Computed values

- Rb2RuO2Cl4 in I4/mmm, no. 139: r2SCAN+D3(BJ) volume of the unit cell (Z = 2) 448.8 Å³, volume per atom 24.93 Å³
- Y3AsSe3 in R3m, no. 160: DFT (PBEsol) volume of the unit cell (hexagonal axes, 21 atoms) 486.0 Å³, volume per atom 23.14 Å³
- Ta2BeB2 in P4/mbm, no. 127: r2SCAN meta-GGA volume of the unit cell 108.2 Å³, number of formula units Z 2
- rock-salt TaC in Fm-3m: PET-OMat-S (machine-learned potential) volume of the unit cell 89.78 Å³, number of atoms in the cell 8
- Ca6La4Y2O15 in C2/m, no. 12: r2SCAN meta-GGA volume of the unit cell 828.9 Å³, number of atoms in the cell 54, volume per atom 15.35 Å³
- Hf4SnGe3Te4 in P-42m: r2SCAN meta-GGA volume of the unit cell 290.8 Å³, number of formula units Z 1, volume per atom 24.23 Å³
- RbK2Bi in Fm-3m: r2SCAN+D3(BJ) volume of the unit cell 626.3 Å³, number of atoms in the cell 16
- MnBiS2Br in C2/m: r2SCAN meta-GGA (remark: not the ground state) volume of the unit cell 477.2 Å³, number of atoms in the cell 20
- antifluorite Be2C: vdW-DF2 volume of the unit cell 82.08 Å³, number of atoms in the cell 12, volume per atom 6.840 Å³
- CuAlCr4S8 in F-43m, no. 216: r2SCAN meta-GGA volume of the unit cell 981.1 Å³, number of atoms in the cell 56, volume per atom 17.52 Å³
- VSe in Pnma, no. 62: r2SCAN+D3(BJ)-ATM+SOC volume of the unit cell (Z = 4) 125.3 Å³
- KCuF4 in Cmcm: r2SCAN meta-GGA volume of the unit cell (24 atoms) 344.6 Å³
- Na2Ta4W5H11 in P2/m, no. 10: r2SCAN meta-GGA volume of the unit cell 232.1 Å³, number of atoms in the cell 22
- HfZr7AgAl2Pb4N4 in Pm: r2SCAN meta-GGA volume of the unit cell (19 atoms) 365.0 Å³
- NaCuMnS2 in P2_1/m, no. 11: r2SCAN meta-GGA volume of the unit cell (Z = 2) 181.7 Å³, volume per atom 18.17 Å³
- CoNi4Al5 in P4/m, no. 83: EAM (force field) volume of the unit cell 114.3 Å³, number of formula units Z 1, volume per atom 11.43 Å³
- Ga3PBi2 in P4/mmm, no. 123: r2SCAN meta-GGA volume of the unit cell (Z = 1) 135.5 Å³
- Fe5Co2Pd in I-4m2, no. 119: MACE-MPA-0 (machine-learned potential) (remark: doubtful: the cells may differ in a second way, such as a distortion that only some of them made, so their differences needn't come from the stated change) volume of the unit cell 196.9 Å³, number of formula units Z 2, volume per atom 12.31 Å³
- Cu2ZrS3 in P2_1/m, no. 11: r2SCAN+D3(BJ) volume of the unit cell (12 atoms) 227.0 Å³
- Ga2O3 in Pbcn: MACE-MPA-0 (machine-learned potential) volume of the unit cell 194.3 Å³, number of formula units Z 4
- MgZnC in P4222: DFT (PBEsol) volume of the unit cell 145.3 Å³, number of formula units Z 4
- BaLiCuAs2 in P4/nmm, no. 129: DFT (PBEsol) volume of the unit cell 201.6 Å³, number of atoms in the cell 10
- IrCo7 in R-3m, no. 166: SevenNet-0 (machine-learned potential) volume of the unit cell (hexagonal axes) 278.4 Å³, number of formula units Z 3
- TmZn in Pm-3m, no. 221: BLYP volume of the unit cell (2 atoms) 45.42 Å³
- RhCu2 in P-3m1: optB88-vdW volume of the unit cell (Z = 1) 38.49 Å³, volume per atom 12.83 Å³
- kesterite-type Cu2ZnGeS4: r2SCAN meta-GGA volume of the unit cell 296.8 Å³, number of formula units Z 2, volume per atom 18.55 Å³
- Pt3Li2 in P-3m1, no. 164: DFT (PBEsol) volume of the unit cell (5 atoms) 69.19 Å³
- monoclinic La2NiMnO6: r2SCAN+U volume of the unit cell (Z = 2) 234.4 Å³
- Ag2MgSiTe4 in I-42m, no. 121: r2SCAN+rVV10 volume of the unit cell 492.8 Å³, number of formula units Z 2
- half-Heusler HfPdSn in F-43m: RPBE volume of the unit cell (12 atoms) 263.8 Å³, volume per atom 21.98 Å³
- WO3 in P4/nmm: PET-MAD-S 1.6 (machine-learned potential) volume of the unit cell (Z = 2) 111.2 Å³
- Ba16TiOsW6O40 in P1, no. 1: r2SCAN meta-GGA volume of the unit cell 983.0 Å³, number of formula units Z 1, volume per atom 15.36 Å³